Calculated properties

r²SCAN+rVV10 run on SnAt2, two-dimensional crystal, 2L, parallel, top-layer At over bottom-layer Sn finished: binding energy of the two layers = 0.212 J/m²
r²SCAN and PBEsol+U run on PdCrSnO6 [P4_2nm, No. 102] finished: largest shear thickness coupling k2 = 1.4 %, largest clamped film e31f = 0.73 C/m², largest harvesting figure = 2.4 GPa